{"formula": "NiGe2", "sg": "Cmce, no. 64", "xc": "r2SCAN", "electric field gradient Vzz at Ni [×10²¹ V/m²]": -1.82, "EFG asymmetry parameter η at the Ni site": 0.06, "magnitude of the Ni quadrupole coupling constant [MHz]": 7.12, "highest NQR transition frequency for Ni [MHz]": 3.56}
{"formula": "ScBi3S6", "sg": "R-3, no. 148", "xc": "r2SCAN+SOC", "remark": "The undoped crystal's own electrons and holes change the coefficient by 10 μV/K or more up to 10¹⁸ per cm³ at 900 K, and the second set's often at heavier doping and lower temperature too. Those values hang on the gap, and on giving electrons and holes the same relaxation time. r2SCAN usually makes a gap too narrow. HSE06 gives these bands a gap of 1.78 eV", "intrinsic Seebeck coefficient at 900 K [uV/K]": 81}
{"formula": "Al5Ag4", "sg": "P-1, no. 2", "xc": "r2SCAN", "mean atoms-in-molecules (AIM) basin volume for Ag [Å³]": 20.0, "mean atoms-in-molecules (AIM) basin volume for Al [Å³]": 13.5}
{"formula": "cubic double perovskite NbAlSr2O6", "case": "aluminum-site beryllium (BeAl), substitution level 1/4", "xc": "HSE06", "remark": "doubtful", "total magnetic moment per cell [μB]": 0.500, "largest atomic spin magnetic moment [μB]": 0.065}